First-principles data

r²SCAN+U+rVV10 predicts that MgV2Cl6 [C2/m, monoclinic] has a nearest-neighbour bond length d(Mg–Cl) of 2.49 angstrom and a nearest-neighbour bond length d(V–Cl) of 2.49 angstrom.

r²SCAN predicts that Ba2Pt3IrO12 [C2/m, monoclinic] has a nearest-neighbour bond length d(Ir–O) of 1.88 angstrom, a nearest-neighbour bond length d(Pt–O) of 1.95 angstrom and a nearest-neighbour bond length d(Ba–O) of 2.88 angstrom.

r²SCAN gives Nd3Tl5 [Cmcm, orthorhombic] a dNN(Tl–Tl) of 3.13 angstrom and a nearest-neighbour bond length d(Nd–Tl) of 3.17 angstrom.

r²SCAN gives perrierite-type Sr4Ti5Si4O22 [C2/m, monoclinic] a nearest-neighbour bond length d(Si–O) of 1.57 angstrom, a nearest-neighbour bond length d(Ti–O) of 1.84 angstrom and a nearest-neighbour bond length d(Sr–O) of 2.47 angstrom.

r²SCAN gives LiTlPbF4 [P2_1/m, monoclinic] a nearest-neighbour bond length d(Li–F) of 1.82 angstrom, a nearest-neighbour bond length d(Pb–F) of 2.39 angstrom and a nearest-neighbour bond length d(Tl–F) of 2.61 angstrom.

r²SCAN predicts that Ca2VPt4Ge3 [P-4m2, tetragonal] has a nearest-neighbour bond length d(Pt–Ge) of 2.43 angstrom, a nearest-neighbour bond length d(V–Pt) of 2.54 angstrom and a nearest-neighbour bond length d(Ca–Ge) of 3.14 angstrom.

r²SCAN+U gives Li3Tl2NiO6 [C2/m, monoclinic] a nearest-neighbour bond length d(Ni–O) of 1.88 angstrom, a nearest-neighbour bond length d(Li–O) of 2.00 angstrom and a nearest-neighbour bond length d(Tl–O) of 2.21 angstrom.

r²SCAN predicts that HfTiAs [I4/mmm, tetragonal] has a dNN(Ti–Ti) of 2.65 angstrom, a nearest-neighbour bond length d(Ti–As) of 2.68 angstrom and a nearest-neighbour bond length d(Hf–As) of 2.75 angstrom.

r²SCAN predicts that CsSr2PuO5 [Immm, orthorhombic] has a nearest-neighbour bond length d(Pu–O) of 2.12 angstrom, a nearest-neighbour bond length d(Sr–O) of 2.44 angstrom and a nearest-neighbour bond length d(Cs–O) of 3.23 angstrom.

r²SCAN predicts that Hf6GeSb2 [P-62m, hexagonal] has a nearest-neighbour bond length d(Hf–Ge) of 2.67 angstrom and a nearest-neighbour bond length d(Hf–Sb) of 2.88 angstrom.

r²SCAN predicts that Sc3Au4Ga2 [C2/m, monoclinic] has a nearest-neighbour bond length d(Au–Ga) of 2.51 angstrom and a nearest-neighbour bond length d(Sc–Au) of 2.92 angstrom.

r²SCAN predicts that Ca3Y2Pt4 [P2_1/c, monoclinic] has a dNN(Pt–Pt) of 2.74 angstrom, a nearest-neighbour bond length d(Ca–Pt) of 2.86 angstrom and a nearest-neighbour bond length d(Y–Pt) of 2.91 angstrom.

r²SCAN predicts that HoPd2Si2 [I4/mmm, tetragonal] has a dNN(Si–Si) of 2.31 angstrom, a nearest-neighbour bond length d(Pd–Si) of 2.45 angstrom and a nearest-neighbour bond length d(Ho–Si) of 3.13 angstrom.

r²SCAN predicts that LaRuGe [P4/nmm, tetragonal] has a nearest-neighbour bond length d(Ru–Ge) of 2.52 angstrom and a nearest-neighbour bond length d(La–Ru) of 3.07 angstrom.

r²SCAN+rVV10 gives Ba4PdPtCl2 [P2/m, monoclinic] a nearest-neighbour bond length d(Ba–Pt) of 3.11 angstrom, a nearest-neighbour bond length d(Ba–Pd) of 3.14 angstrom and a nearest-neighbour bond length d(Ba–Cl) of 3.34 angstrom.

r²SCAN+U gives SnV3O8 [P1] a nearest-neighbour bond length d(V–O) of 1.76 angstrom and a nearest-neighbour bond length d(Sn–O) of 2.01 angstrom.

r²SCAN+U gives BiMnPaO6 [P312, trigonal] a nearest-neighbour bond length d(Mn–O) of 1.94 angstrom, a nearest-neighbour bond length d(Pa–O) of 2.20 angstrom and a nearest-neighbour bond length d(Bi–O) of 2.32 angstrom.

r²SCAN+rVV10 predicts that SrAg2BiSb [P4/nmm, tetragonal] has a nearest-neighbour bond length d(Ag–Sb) of 2.66 angstrom, a nearest-neighbour bond length d(Ag–Bi) of 2.96 angstrom and a nearest-neighbour bond length d(Sr–Sb) of 3.52 angstrom.

r²SCAN gives Mg2GeS4 [I-42m] a nearest-neighbour bond length d(Ge–S) of 2.22 angstrom and a nearest-neighbour bond length d(Mg–S) of 2.46 angstrom.

r²SCAN predicts that Ta2NbV [P4/mmm, tetragonal] has a nearest-neighbour bond length d(Ta–V) of 2.78 angstrom and a nearest-neighbour bond length d(Ta–Nb) of 2.85 angstrom.

r²SCAN+U+rVV10 predicts that Ag4MnCl6F [F-43m, cubic] has a nearest-neighbour bond length d(Ag–F) of 2.30 angstrom and a nearest-neighbour bond length d(Mn–Cl) of 2.46 angstrom.

r²SCAN predicts that CePuMg2Hg4 [R-3m, rhombohedral] has a nearest-neighbour bond length d(Mg–Hg) of 3.10 angstrom, a nearest-neighbour bond length d(Pu–Hg) of 3.11 angstrom and a nearest-neighbour bond length d(Ce–Hg) of 3.17 angstrom.

r²SCAN gives Y2NiGa3 [Pmm2, orthorhombic] a nearest-neighbour bond length d(Ni–Ga) of 2.42 angstrom, a dNN(Ga–Ga) of 2.53 angstrom, a nearest-neighbour bond length d(Y–Ga) of 2.96 angstrom and a nearest-neighbour bond length d(Y–Ni) of 2.96 angstrom.

r²SCAN predicts that Ag6Zn2Ga [C2/c, monoclinic] has a nearest-neighbour bond length d(Ag–Zn) of 2.69 angstrom and a nearest-neighbour bond length d(Ag–Ga) of 2.71 angstrom.